First-principles data

Ba4LiZn (P4/mmm)
functional: DFT-r2SCAN
volume of the conventional unit cell (Z = 1): 282.3 Å³

BeHg4Se3Te2 (Imm2)
functional: DFT-PBEsol
conventional cell volume (Z = 2): 568.2 Å³
volume per atom: 28.41 Å³

NaCuSe2 (P21/c)
functional: r2SCANh
cell volume V (Z = 4): 345.1 Å³

BaMg2Ga4 (Immm)
functional: DFT-r2SCAN
cell volume V (14 atoms): 335.0 Å³

PbBe2P2 (P-3m1)
functional: optB88-vdW
cell volume V (5 atoms): 86.47 Å³
volume per atom: 17.29 Å³

Li2Ti4O7(OH) (Pc)
functional: DFT-r2SCAN
cell volume V: 304.5 Å³
number of formula units Z: 2

CaMg2P2O8 (P-3)
functional: optPBE-vdW
volume of the conventional unit cell (Z = 1): 178.5 Å³

PbZn3Te4 (P-43m)
functional: TPSSh
conventional cell volume (8 atoms): 264.6 Å³
volume per atom: 33.08 Å³

beta-quartz SiO2
functional: DFT (LDA)
cell volume V (Z = 3): 122.7 Å³

NaAg2Cl3 (Immm)
functional: DFT-r2SCAN
cell volume (12 atoms): 277.5 Å³

AgCuCl6 (R-3)
functional: DFT (LDA)
remark: doubtful: it relaxed to a cell whose proportions differ from the given one's by over 8%
unit cell volume (hexagonal axes, 24 atoms): 472.0 Å³

RbBa3CrTiRu2O12 (Cmme)
functional: DFT-r2SCAN
cell volume V (Z = 4): 1003 Å³

AlB5N6 (P3m1)
functional: DFT-PBEsol
unit-cell volume: 79.32 Å³
number of atoms in the cell: 12
volume per atom: 6.610 Å³

CdZn5As4 (P-42m)
functional: PET-OMat-S (machine-learned potential)
unit cell volume: 222.2 Å³
number of formula units Z: 1

Sn2P2Se6 (R-3)
functional: HSE06+D3
unit-cell volume (hexagonal axes): 773.1 Å³
number of atoms in the cell: 30
volume per atom: 25.77 Å³

BaHgGe (P63/mmc)
functional: SG4
unit cell volume: 175.3 Å³
number of atoms in the cell: 6